Formula & Space group & Case & measured & Functional & Remark & Result \\
\hline
melt-quenched amorphous ZrO2-SiO2 (28 mol% SiO2, balance ZrO2) & - & - & - & r2SCAN+rVV10 & a learned potential made the glass & Cahill minimum lattice thermal conductivity at room temperature 1.1 W/m·K; Cahill-Pohl lower limit to the thermal conductivity at high T 1.3 W/m·K; compressional wave velocity 5.95 km s⁻¹; transverse acoustic velocity 3.22 km s⁻¹ \\
Ir1 Sn3 Sr1 & #107 & Sn-119 Mossbauer data & - & DFT (r2SCAN) & - & mean isomer shift δ with respect to CaSnO3 or SnO2 2.07 mm/s \\
Ag2 Cu1 O4 Pt1 & #10 & 300 K & - & DFT (r2SCAN) & - & median free path of the heat carriers 6.3 nm; v_median of heat-carrying phonons 2.5 km s⁻¹; median phonon lifetime (heat-carrying modes) 2.6 ps \\
Co5 Ta4 V1 & #123 & - & - & DFT-PBEsol & - & crystal density 13.46 g/cm³; avg. NN distance r_NN 2.565 angstrom; unit cell dimension a 2.777 angstrom; cell length c 17.11 angstrom; average distance from the Ta site to its 12 nearest neighbors 2.701 angstrom \\
YCuIn & Pmma & - & - & DFT (r2SCAN) & - & optical absorption per unit volume of a small spherical particle in water between 400 and 700 nm 17 μm²/μm³; optical absorption per unit volume of a small spherical particle in water between 700 and 1350 nm 5.4 μm²/μm³ \\
Cl2 Hg1 Tl2 & #139 & - & - & DFT-PBEsol & - & ΔH_f -0.64 eV/atom \\
Ba1 K3 O9 Pu2 & #8 & - & - & DFT (r2SCAN) & - & DOS effective mass m_d* of the conduction band 4.7 m₀; electron effective density of states (Nc) at room temperature 2.5e+20 per cm³; energy separation to the next conduction band of the same spin 0.15 eV; spin splitting between the conduction band edges 0.16 eV; effective mass of a hole (m*_h) 10 m₀; hole density-of-states effective mass 5.0 m₀ \\
As2 Ni1 O4 & #135 & - & - & hybrid DFT (HSE06) & - & calculated VBM–CBM gap 3.97 eV \\
Cs1 I4 Y1 & #15 & - & - & r2SCAN+rVV10 & - & calculated VBM–CBM gap 3.35 eV \\
Tl3Ca2NpSe6 & C2/m & - & - & r2SCAN+rVV10 & - & convex hull distance ΔE_hull 47 meV atom⁻¹; cohesive energy per atom 4.05 eV/atom; crystal density 6.77 g/cm³; ΔE_f with SOC -1.307 eV/atom \\
Ba4MgSn3O12 & Im-3m & - & - & DFT (r2SCAN) & - & μ_0M 0.082 T; spin polarisation P(E_F) -100 % \\
olivine-type LiMgPO4 & - & - & - & DFT-PBE & - & ΔH_f -2.54 eV/atom \\
H1 Na1 Sn1 & #11 & - & - & OFR2 & - & ΔH_f -0.14 eV/atom \\
Cl3 F1 Mg1 Tl2 & #71 & - & - & r2SCAN+rVV10 & - & convex hull distance ΔE_hull 43 meV atom⁻¹; cohesive energy per atom 3.59 eV/atom; crystal density 5.63 g/cm³; ΔE_f with SOC -1.916 eV/atom \\
LuBiTe3 & R3m & temperature: 300 & - & Boltzmann equation in the hybrid HSE06+D3 & - & orientationally averaged κ_ph at room temperature from the BTE with HSE06 force constants 2.76 W/m·K; LTC in the most thermally resistive direction at room temperature from the phonon Boltzmann equation at the HSE06 level 1.764 W/m·K; lattice thermal conductivity anisotropy ratio κ_max/κ_min at room temperature (BTE, HSE06) 1.85; average phonon broadening relative to mode frequency at room temperature from the BTE with the HSE06 hybrid functional 1.17 %; relative weight of the Wigner coherence term in κ_lat at room temperature (BTE with the HSE06 hybrid functional) 2.31 % \\
Bi2 O2 Se1 & #139 & - & - & DFT (r2SCAN) & - & vibrational Helmholtz energy A_vib at 50 K 36 meV atom⁻¹; vibrational Helmholtz energy A_vib at 100 K 30 meV atom⁻¹; vibrational Helmholtz energy A_vib at 200 K 8 meV atom⁻¹; vibrational Helmholtz energy A_vib at 298 K -24 meV atom⁻¹; vibrational Helmholtz energy A_vib at 600 K -163 meV atom⁻¹; vibrational Helmholtz energy A_vib at 1000 K -407 meV atom⁻¹ \\
Ag3Bi4S8 & C2/m & - & - & DFT (r2SCAN) & - & Ag 4d electron count per atom (filled states) 9.8; centroid of the occupied Ag 4d PDOS (E_F = 0) -3.36 eV; Bi 6s electron count per atom (filled states) 1.9; centroid of the occupied Bi 6s PDOS (E_F = 0) -10.53 eV; Bi 6p electron count per atom (filled states) 2.2; S 3p electron count per atom (filled states) 4.7 \\
chalcopyrite ZnGeP2 & #122 & - & smallest direct gap 2.34 eV (300 K, reflectance spectra), band gap 2.2 eV, density 4.17 g/cm³ (chalcopyrite) & HSE06+D3 & - & calculated minimum vertical gap between the valence and conduction bands 1.97 eV; calculated E_g (with SOC) 1.86 eV; crystal density 4.28 g/cm³; energy above the lowest-energy combination of other phases -50 meV atom⁻¹ \\
popovite (Cu5O2(AsO4)2) & - & - & - & Meep, on r2SCAN+U with the gap of HSE06 & - & polarization contrast ratio of the wire grid at a wavelength of 365 nm 0.8 dB; TM transmittance of the wire grid at 365 nm 94 % \\
CaMgGa3 & I-4m2 & - & - & DFT (r2SCAN) & - & Ca-site V_zz 1.27 ×10²¹ V/m²; Ca-site field-gradient asymmetry parameter 0.00; Ca NQCC (absolute value) 1.25 MHz; position of the highest-frequency peak in the calcium NQR spectrum 0.269 MHz; Mg-site V_zz -1.28 ×10²¹ V/m²; Mg-site field-gradient asymmetry parameter 0.00 \\
Ag1 Cl6 Np1 Rb1 & #163 & - & - & r2SCAN+rVV10 & - & convex hull distance ΔE_hull 30 meV atom⁻¹; cohesive energy per atom 3.76 eV/atom; crystal density 3.64 g/cm³; ΔE_f with SOC -1.896 eV/atom \\
MgHfZn & P4/nmm & - & - & hybrid DFT (HSE06) & - & ΔH_f -0.10 eV/atom \\
full-Heusler ScCo2Ge & - & - & - & DFT (r2SCAN) & - & Ge 4p electron count per atom (filled states) 3.3; centroid of the occupied Ge 4p PDOS (E_F = 0) -4.12 eV \\
Ce2 Ga12 Ni1 & #125 & - & - & DFT (r2SCAN) & - & Ce 5d electron count per atom (filled states) 2.2; centroid of the occupied Ce 5d PDOS (E_F = 0) -2.80 eV; Ce 4f electron count per atom (filled states) 1.2; centroid of the occupied Ce 4f PDOS (E_F = 0) -0.45 eV; Ni 3d electron count per atom (filled states) 8.9; centroid of the occupied Ni 3d PDOS (E_F = 0) -2.34 eV \\